Calculated properties

Ta$_{3}$SbSe$_{10}$ in Pmm2 by RPBE → unit cell volume (14 atoms) 461.7 Å³
C$_{4}$H$_{5}$N$_{3}$O$_{2}$ in P1 by r2SCAN+D3(BJ) → unit cell volume 130.0 Å³, number of formula units Z 1
C$_{9}$H$_{6}$FNO$_{3}$Te in P$\bar{1}$ by HSE06+D3 → unit-cell volume 470.9 Å³, number of atoms in the cell 42
M'-type gadolinium orthotantalate by CHGNet 0.3.0 (machine-learned potential) → unit-cell volume 156.2 Å³, number of formula units Z 2
zinc-blende SiGe in F$\bar{4}$3m by GFN1-xTB (tight binding) → conventional cell volume (8 atoms) 185.1 Å³
Y$_{2}$CaF$_{8}$ in C2/m by SevenNet-0 (machine-learned potential) → unit cell volume (22 atoms) 356.4 Å³
Zn$_{2}$CdTe$_{3}$ in Imm2 by r2SCAN+rVV10 → unit cell volume (Z = 2) 361.3 Å³
TiGaO$_{3}$ in Pm$\bar{3}$m by DFT-PBEsol → volume of the conventional unit cell (5 atoms) 56.09 Å³
IrNiGe2 in P21/m by PET-OMat-S (machine-learned potential) → cell volume V (Z = 2) 120.3 Å³
Mg$_{2}$SrP$_{2}$O$_{8}$ in P$\bar{3}$ by DFT-r2SCAN → volume of the unit cell (Z = 1) 185.5 Å³
FeNb$_{4}$Se$_{8}$ in C2/m by PBE+D3(BJ) → cell volume 492.6 Å³, number of formula units Z 2, volume per atom 18.95 Å³
V$_{2}$CsO$_{5}$ in P4/nmm by r2SCAN+U → conventional cell volume 316.8 Å³, number of formula units Z 2, volume per atom 19.80 Å³
Au$_{2}$PdMn in I4/mmm by DFT-PBE → unit-cell volume (Z = 2) 131.2 Å³
PtY$_{2}$Si in Amm2 by r2SCAN+rVV10 → unit cell volume (8 atoms) 177.2 Å³, volume per atom 22.14 Å³
VCu$_{2}$Te$_{2}$ in P$\bar{3}$m1 by HSE06+D3 → unit-cell volume 98.50 Å³, number of atoms in the cell 5
WTiZr$_{2}$N$_{4}$ in C2/m by DFT-r2SCAN → unit cell volume 174.3 Å³, number of atoms in the cell 16
HfTaC2 in P4/mmm by DFT-r2SCAN → volume of the conventional unit cell (4 atoms) 47.07 Å³
Ir$_{2}$RuTe$_{6}$ in C2/m by DFT-HSE06 → conventional cell volume (Z = 2) 422.1 Å³
AuPt$_{7}$Cu in Imm2 by EAM (force field) → cell volume V (18 atoms) 266.4 Å³
MnNiKS$_{2}$ in P4/nmm by DFT-r2SCAN → conventional cell volume (Z = 2) 196.5 Å³
Ti5Sn3F30 in P1 by r2SCAN+U+rVV10 → cell volume 607.6 Å³, number of atoms in the cell 38
Cu3Ti-type SnCu$_{3}$ by PET-OMAD-S (machine-learned potential) → unit cell volume 110.3 Å³, number of atoms in the cell 8
VCsOS$_{2}$ in C2/m by DFT-PBE → volume of the unit cell (Z = 4) 681.8 Å³, volume per atom 34.09 Å³
Cu$_{7}$Ni in I4/mmm by DFT-PBEsol → cell volume V 178.6 Å³, number of formula units Z 2
FrCoF6 in R-3 by r2SCAN+rVV10 → unit cell volume (hexagonal axes) 384.7 Å³, number of formula units Z 3, volume per atom 16.03 Å³
Al2O3 in R-3 by rigid-ion Morse (force field) → volume of the conventional unit cell (hexagonal axes) 258.8 Å³, number of formula units Z 6, volume per atom 8.627 Å³
hawleyite (cadmium monosulfide) by MACE-MPA-0 (machine-learned potential) → volume of the unit cell 210.4 Å³, number of formula units Z 4
LiAuY in Cm by DFT-PBEsol → volume of the unit cell (12 atoms) 239.4 Å³, volume per atom 19.95 Å³
CaSrS$_{2}$ in P4/mmm by r2SCAN+rVV10 → volume of the conventional unit cell (4 atoms) 100.6 Å³
PdPtW$_{6}$ in P4/mmm by DFT-PBE → unit cell volume (Z = 1) 126.7 Å³
InPtY in P$\bar{6}$2m by DFT-PBEsol → unit cell volume (9 atoms) 189.3 Å³
niobium(V) bromide in P$\bar{1}$ by HSE06+D3 → unit cell volume (Z = 2) 358.0 Å³, volume per atom 29.83 Å³